AgPaVS₄ in No. 74 by r2SCAN → unit cell volume 609.3 Å³, number of atoms in the cell 28
MgIn₂Se₄ in No. 121 by PBEsol → unit cell volume 388.1 Å³, number of formula units Z 2
Ga₃AlP₃N in No. 25 by PBEsol → unit cell volume (Z = 1) 139.0 Å³
RbCaSb in P4/nmm by r2SCAN → unit cell volume (Z = 2) 247.9 Å³, volume per atom 41.31 Å³
InVO₄ in No. 88 by PET-MAD-S 1.6 (machine-learned potential) → unit cell volume 263.5 Å³, number of atoms in the cell 24, volume per atom 10.98 Å³
PbAtI in No. 8 by r2SCAN+rVV10 → unit cell volume (24 atoms) 1044 Å³
Ti2CuAu in P4/nmm by r2SCAN → unit cell volume 124.3 Å³, number of formula units Z 2, volume per atom 15.54 Å³
NdBi₂O₄Cl in No. 123 by HSE06 → unit cell volume (Z = 1) 139.8 Å³
ordered KI₀.₅Br₁.₅ in No. 12 by mBEEF → unit cell volume 499.2 Å³, number of atoms in the cell 12, volume per atom 41.60 Å³
LiNbO3-type InFeO₃ by SevenNet-l3i5 (machine-learned potential) (remark: not the ground state) → unit cell volume (hexagonal axes) 353.6 Å³, number of atoms in the cell 30
Zr2NbGe6 in C222 by r2SCAN → unit cell volume 313.2 Å³, number of atoms in the cell 18
Fe₃MnPtNi₇ in No. 47 by HSE12s (remark: doubtful: the cell isn't fully relaxed) → unit cell volume (12 atoms) 158.8 Å³
hexagonal VB₂ by WC → unit cell volume (3 atoms) 23.21 Å³, volume per atom 7.737 Å³
IrNi7Ge2Si6 in Pm by PET-OMat-S (machine-learned potential) → unit cell volume (Z = 1) 205.5 Å³
H₃AlO₃ in No. 19 by MACE-MPA-0 (machine-learned potential) → unit cell volume 194.4 Å³, number of atoms in the cell 28
LaAu in No. 62 by BEEF-vdW → unit cell volume (8 atoms) 229.0 Å³
MoPt₁₂Cu₃ in No. 123 by r2SCAN → unit cell volume (Z = 1) 233.9 Å³, volume per atom 14.62 Å³
Ba₂SrCaTa₂O₉ in No. 164 by r2SCAN → unit cell volume 216.9 Å³, number of atoms in the cell 15
hexagonal TiB₂ by PBE+D3 → unit cell volume (Z = 1) 24.84 Å³
NaCl in No. 63 by r2SCAN → unit cell volume 187.4 Å³, number of formula units Z 4
AgNiIn3 in P3m1 by PET-OMat-S (machine-learned potential) → unit cell volume (Z = 1) 103.1 Å³
GaAl₂P₃ in No. 119 by PBEsol → unit cell volume (12 atoms) 244.2 Å³
Ga₂Se₃ in No. 36 by HSE06+D3(BJ) → unit cell volume 444.8 Å³, number of atoms in the cell 20, volume per atom 22.24 Å³
EuAl2Te4 in P4/nbm by r2SCAN+rVV10 → unit cell volume (14 atoms) 450.1 Å³, volume per atom 32.15 Å³